Calculated properties

Compound & System & Theory & Interlayer binding energy of the bilayer [J/m²] \\
\hline
Ge2SeTe & sheet, two layers, parallel, Se over a deeper Ge & DFT-LDA & 0.484 \\
HfSSe & two-dimensional crystal, parallel bilayer, Se-on-S stacking & r2SCAN+D3(BJ) & 0.211 \\
CaMgSbI & two-dimensional crystal, bilayer, 180° twist, I on top of Ca & r2SCAN+D3(BJ) & 0.179 \\
GaTeSiAs & two-dimensional crystal, bilayer, parallel stacking, Te over Te & r2SCAN+D3(BJ) & 0.263 \\
GeP & sheet, two layers, parallel, P over P & MACE-MPA-0+D3(BJ) (machine-learned potential) & 0.323 \\